FexNb1−xB (x = 0.733) in Cmcm, randomly substituted solid solution | r2SCAN | mixing energy 115.5 meV/atom | interaction parameter 1.181 eV per shared site | net spin moment 0.81 μB/atom | density 6.89 g/cm³ | volume above Vegard's law 3.8 %
orthorhombic O4PdRu in Cmmm, (311) face | r2SCAN | surface energy 1.3 J/m²
orthorhombic PdRu5Sc6 in Immm | r2SCAN | formation energy -0.7 eV per atom
hexagonal Fe4NbW in P6_3mc, (21-30) face | r2SCAN | work function 4.1 eV
2H-SiC in P63mc, +1.5% shear strain between [1-100] and [0001] | HSE06 | calculated band gap 3.2 eV; vs experimental value: unstrained SiC (2H, P63mc): band gap = 3.2 eV
LaAlxSc1−xO3 (x = 0.75)/BaxSr1−xTiO3 (x = 0.5) heterojunction on PbZr0.25Ge0.75O3(001) | a dielectric-dependent hybrid+SOC | hole barrier from the first layer into the second -0.246 eV | calculated first layer's gap 6.11 eV | calculated second layer's gap 3.30 eV
monoclinic CdCu2GeSe2Te2 in C2, interstitial H atom, growth conditions giving the lowest defect formation energy | r2SCAN+rVV10 with HSE06 band edges (remark: further charges may be stable) | formation energy with Fermi level at valence band top (charge +1) 1.28 eV | formation energy with Fermi level at valence band top (charge -1) 2.79 eV
K2CrCl3F in Immm | r2SCAN+U | mean Bader charge (K) 0.86 e | mean Bader charge (Cr) 1.51 e | mean Bader charge (Cl) -0.81 e | mean Bader charge (F) -0.81 e
rhombohedral SiTe3Y in R-3 | r2SCAN+D4 | magnetic moment 0.0 μB per atom
Cu5Mg, (110) slab, ~10 Å thick ({311} of the parent cubic lattice), outermost Cu replaced by Au | PBEsol | calculated band gap 0.0 eV
tetragonal CuIn3Pt12 in P4/mmm | r2SCAN | states at Fermi level with spin-orbit coupling 0.93 per eV per atom
rhombohedral silver aluminium diselenide in R-3m | r2SCAN | bulk over shear modulus 4.02 | longitudinal sound speed 3.97 km/s | transverse sound speed 1.72 km/s | mean sound speed 1.94 km/s | Debye temperature 203 K | minimum lattice thermal conductivity 0.51 W/(m K)
hexagonal N6Ta5 in P6_3/mcm, for T = 300 K | r2SCAN (remark: metallic, and in good metals electrons carry most of the heat; the lattice part leaves out scattering by electrons, so may be too high) | electronic thermal conductivity by Wiedemann Franz at 300 K 5.3 W/(m K) | lattice thermal conductivity (a) 12 W/(m K) | lattice thermal conductivity (b) 12 W/(m K) | lattice thermal conductivity (c) 8.6 W/(m K)
monoclinic BiCeS4Tl2 in P2/m | r2SCAN+rVV10 shifted to the HSE06 gap | refractive index at long wavelengths 2.78 | electronic permittivity 7.72 | refractive index at 589 nm 2.88 | birefringence at long wavelengths 0.066 | birefringence at 589 nm 0.040 | onset of direct absorption at 1 per μm 1.73 eV
monoclinic GeNa2O4Zn in Pc | r2SCAN | elastic constant (C46) -0.9 GPa
cubic BPt6Zn2 in Fm-3m | r2SCAN | nearest neighbours (Pt–B) 2.06 Å | nearest neighbours (Pt–Zn) 2.84 Å
rhombohedral InNi5Sn2 in R3m, at 2 GPa | LDA | density of states within about 0.2 eV of the Fermi level 0.622 states/eV per atom
orthorhombic manganese tetrafluoroborate in Pnma | r2SCAN+U | largest spin moment within a sphere 4.33 μB | best other order less best altermagnet -0.2 meV per magnetic atom
tetragonal CuNi2Ru in P4/mmm | r2SCAN | permittivity at 633 nm (ε1) -24 | permittivity at 633 nm (ε2) 32
monoclinic AsMn2O7P in Cm | r2SCAN+U | bulk modulus 110 GPa
tetragonal CuHfSi in P4/nmm | r2SCAN (remark: metallic, and in good metals electrons carry most of the heat) | bulk over shear modulus 1.59 | longitudinal sound speed 5.50 km/s | transverse sound speed 3.22 km/s | mean sound speed 3.57 km/s | Debye temperature 430 K | minimum lattice thermal conductivity 1.1 W/(m K)
monoclinic Al2Ba2CuF14Mn in C2/c | r2SCAN+U | quadrupole coupling size (Cu) 111 MHz | highest NQR line (Cu) 58.9 MHz | field gradient Vzz (Mn) 3.98 ×10²¹ V/m² | field gradient's asymmetry (Mn) 0.98 | quadrupole coupling size (Mn) 31.8 MHz | highest NQR line (Mn) 8.43 MHz
cubic NSnTi3 in Pm-3m | r2SCAN | largest atomic moment 0.58 μB | magnetisation 0.45 T | size of the spin polarisation at Fermi level 30 % | lead of parallel spins over the best other order 14 meV per magnetic atom
triclinic C13H13N5O6 in P-1 | r2SCAN+rVV10 shifted to the HSE06 gap | refractive index at 589 nm (at 31° from a) 1.62 | refractive index at 589 nm (at 37° from c) 1.83 | refractive index at 589 nm (at 52° from b) 2.31
monoclinic C17H15CdNO6 in C2/c | r2SCAN+rVV10 | hole mass (at 5° from a) 8.1 m_e
monoclinic AlGa3N4 in Cm, Si substitutional on Ga, crystallographic site 2a located at 0, 0, 0 | r2SCAN with HSE06 band edges (remark: further charges may be stable) | transition level above valence band (+1/0) 3.69 eV | transition level below conduction band (+1/0) 0.04 eV
tetragonal CLa2ScSn in P4/mmm | r2SCAN | states at Fermi level with spin-orbit coupling 0.64 per eV per atom
monoclinic Co3Ru7W2 in Pm | HSE06 | calculated band gap 0.0 eV
monoclinic SSe2Sn4Te in P2/m | r2SCAN+rVV10 (remark: has imaginary modes; without LO-TO splitting) | highest zone-center phonon 160 cm⁻¹
Sc2Ge2O7 in Fd-3m, electrons | HSE06+SOC | Seebeck coefficient at 300 K (doping 1e+18 per cm³) -710 μV/K | Seebeck coefficient at 300 K (doping 1e+19 per cm³) -512 μV/K | Seebeck coefficient at 300 K (doping 1e+20 per cm³) -315 μV/K | Seebeck coefficient at 300 K (doping 1e+21 per cm³) -135 μV/K
Cs2TlAs3P4 in Cc, (010) surface | r2SCAN+rVV10 | surface energy 0.2 J/m²
Hg6SSe2Te3 in Pmm2 | r2SCAN | shear modulus (Hill average) 11.08 GPa | Young's modulus (Hill average) 30.75 GPa | Poisson's ratio (Hill average) 0.387 | longitudinal speed of sound in a polycrystal 2.791 km/s | transverse speed of sound in a polycrystal 1.198 km/s | elastic Debye temperature 127.2 K